Computed values

Within DFT-PBEsol, CuInSe2 (P-4m2) is found to have a cell volume (Z = 1) of 96.56 Å³. Within rigid-ion Morse (force field), Li₂Al₂Si₃GeO₁₂ (P1) is found to have a cell volume of 200.8 Å³, a number of formula units Z of 1 and a volume per atom of 10.04 Å³. FeAlBr6 (Cm) was studied in r2SCAN+U+rVV10, where its cell volume (Z = 2) equals 540.6 Å³ and its volume per atom equals 33.79 Å³. Within r2SCAN+rVV10, HfIrSiTe₆ (P2/m) is found to have a cell volume (Z = 8) of 2156 Å³. Within DFT (r2SCAN), NiIr (P6̄m2) is found to have a cell volume (2 atoms) of 25.58 Å³ and a volume per atom of 12.79 Å³. WCu₅ (R32) was studied in DFT (r2SCAN), where its cell volume (hexagonal axes) equals 222.4 Å³, its number of atoms in the cell equals 18 and its volume per atom equals 12.36 Å³. YTi₆Cl₁₆ (P3̄m1) was studied in r2SCAN+rVV10, where its cell volume (Z = 1) equals 499.1 Å³. Within r2SCAN+rVV10, Ag₂HgSnTe₃S (Cm) is found to have a cell volume (16 atoms) of 489.9 Å³.